Computed values

Rh3Ir5 (I-4m2, No. 119); PET-OMAD-S (machine-learned potential); volume of the unit cell (16 atoms): 221.3 Å³; volume per atom: 13.83 Å³
Sr2ZnSn2OS6 (P-42_1m, No. 113); BLYP; unit-cell volume: 647.8 Å³; number of atoms in the cell: 24; volume per atom: 26.99 Å³
Mo4O11I2 (C2, No. 5); r²SCAN+rVV10; unit cell volume (34 atoms): 588.9 Å³
CaZnAl (P4/nmm); PET-OMAD-S (machine-learned potential); cell volume: 132.3 Å³; number of formula units Z: 2
AuCdI3 (C2/m, No. 12); vdW-DF2; unit-cell volume (20 atoms): 798.6 Å³
Cu3Mg2O6 (C2/m, No. 12); r²SCAN; unit cell volume (22 atoms): 233.4 Å³
GaAlPSb (P3m1, No. 156); r²SCAN; cell volume V: 97.82 Å³; number of formula units Z: 1
TiV2CrN4 (Cmmm, No. 65); GGA-PBEsol (remark: doubtful); unit-cell volume (Z = 2): 139.3 Å³
NaWO2 (R-3m, No. 166); r²SCAN; volume of the unit cell (hexagonal axes, 12 atoms): 123.2 Å³; volume per atom: 10.26 Å³
rock-salt MgO; GGA-PBE; cell volume V (Z = 4): 77.08 Å³; volume per atom: 9.636 Å³
TaCu (P4/nmm, No. 129); r²SCAN; unit-cell volume (Z = 2): 59.56 Å³; volume per atom: 14.89 Å³
NbAu2 (P6/mmm); GGA-PBEsol; unit cell volume (Z = 1): 50.49 Å³; volume per atom: 16.83 Å³
Ba3AuSn33 (R3m, No. 160); r²SCAN; volume of the unit cell (hexagonal axes, Z = 3): 4248 Å³
BaInGe4N7 (P63mc); r²SCAN; unit cell volume: 338.0 Å³; number of atoms in the cell: 26
AlB2-type CrB2 (P6/mmm, No. 191); GGA-PBEsol; cell volume: 22.30 Å³; number of atoms in the cell: 3
CdHg7S6Se2 (P3m1, No. 156); Stillinger-Weber (force field); unit cell volume: 412.8 Å³; number of atoms in the cell: 16